Calculated properties

PBEsol run on tetragonal AlPdZrLi (#131) finished: cell volume (Z = 2) = 127.9 Å³
r²SCAN run on TiIrZnAl (F-43m) finished: unit cell volume = 229.2 Å³, number of formula units Z = 4, volume per atom = 14.32 Å³
r²SCAN+rVV10 run on MgZnSe2 (P3m1) finished: cell volume (4 atoms) = 96.96 Å³, volume per atom = 24.24 Å³
PBEsol run on tetragonal Bi (#129) finished: cell volume V (2 atoms) = 66.68 Å³
r²SCAN+rVV10 run on monoclinic PdK3F5 (#12) finished: unit cell volume = 640.4 Å³, number of atoms in the cell = 36, volume per atom = 17.79 Å³
r²SCAN+D3(BJ) run on hexagonal SrBa2I6 (#189) finished: unit-cell volume = 362.3 Å³, number of atoms in the cell = 9
TM run on tetragonal V2Te (#139) finished: volume of the conventional unit cell (6 atoms) = 93.44 Å³
PBEsol+U run on monoclinic SnGe3SSe3 (#8) finished: unit cell volume (16 atoms) = 358.3 Å³